Simulation summary

When Sc2InS4 (space group Fd-3m) is calculated with DFT-r2SCAN, the absolute ratio of negative- to positive-Grüneisen mode contributions to thermal expansion at 300 K, calculated with r²SCAN is 0.00 % and the mean linear thermal expansion coefficient at 300 K within the full quasi-harmonic approximation (r2SCAN) is 16.5 10⁻⁶/K.